First-principles data

Formula & Symmetry & Method & Remark & Result & observed \\
\hline
sillenite Bi$_{12}$TiO$_{20}$ & - & DFT-r2SCAN & signs depend on the cell's orientation & piezoelectric charge coefficient d14 52.7 pC/N & piezoelectric coefficient d14 = 48 pC/N (sillenite, single crystal) \\
hexagonal barium bromide & - & r2SCAN+rVV10 and r2SCAN & signs depend on the cell's orientation & piezoelectric charge coefficient d11 -15.9 pC/N & - \\
InCr(BF$_{4}$)F$_{2}$ & No. 1 & r2SCAN+U and HSE06 & signs depend on the cell's orientation & piezoelectric charge coefficient d11 -21.3 pC/N; piezoelectric charge coefficient d12 4.6 pC/N; piezoelectric charge coefficient d13 31.6 pC/N; piezoelectric charge coefficient d14 1.6 pC/N; piezoelectric charge coefficient d15 -21.8 pC/N; piezoelectric charge coefficient d16 12.9 pC/N & - \\
Cu$_{2}$GaBSe$_{4}$ & No. 82 & DFT-r2SCAN & signs depend on the cell's orientation & piezoelectric charge coefficient d14 -0.5 pC/N; piezoelectric charge coefficient d15 0.2 pC/N; piezoelectric charge coefficient d31 -0.8 pC/N; piezoelectric charge coefficient d36 1.9 pC/N & - \\
Ca$_{2}$MgAs$_{2}$ & No. 36 & r2SCAN+rVV10 and r2SCAN & signs depend on the cell's orientation & piezoelectric charge coefficient d15 0.9 pC/N; piezoelectric charge coefficient d24 -6.9 pC/N; piezoelectric charge coefficient d31 0.5 pC/N; piezoelectric charge coefficient d32 -9.9 pC/N; piezoelectric charge coefficient d33 14.3 pC/N & - \\